Simulation summary

Q: What does r2SCAN give for Cd1 Mg3 Te4 in P4̄m2?
A: The Fröhlich binding energy for holes is 34 meV and the binding energy Eb of the Frohlich electron polaron is 16 meV.

Task: estimate the r2SCAN result for a film of Hf₃Fe on amorphous Al₂O₃ (remark: a learned potential made the glass; this method failed a lab check: effective work function on HfO₂).
Answer: effective work function 3.644 eV

Q: What does r2SCAN give for Al2 Cu1 Ga1 La1 in Imm2?
A: The Im ε_inter at ħω = 3 eV is 18 and the Im ε_inter at ħω = 5 eV is 8.4.

Q: What does r2SCAN give for a (001)-oriented Dy1 Fe1 Si1 surface in P4/nmm?
A: The r2SCAN-calculated oxygen adsorption energy ΔE_O is -1.77 eV, the r2SCAN-calculated nitrogen adsorption energy ΔE_N is -1.38 eV and the r2SCAN adsorption energy of N relative to that of O is 0.387 eV.

Q: What does r²SCAN+rVV10 give for C6H6AgClN4O4 in P-1?
A: The shear elastic modulus is 10.5 GPa, the elastic modulus (E) is 27.5 GPa, the Poisson's ratio σ is 0.31, the crystallographic density Dx is 2.40 g/cm3, the bulk modulus −V(∂P/∂V) is 14.6 GPa and the universal anisotropy index A^U is 12.

Q: What does r²SCAN+rVV10 with HSE06 band edges give for PbI2 on GaSe (remark: this method failed a lab check: barrier for holes)?
A: The VBO (GaSe − PbI₂) is 0.456 eV.

Q: What does r2SCAN give for La11Mn4Ge6 in C2/m?
A: The atomic volume is 27.9 Å3/atom.

Task: estimate the r2SCAN result for La6CuAuAl6Si4 in P-62m (+4.5% biaxial strain in the (0001) plane).
Answer: εzz (z normal to the (0001) plane) -3.190 %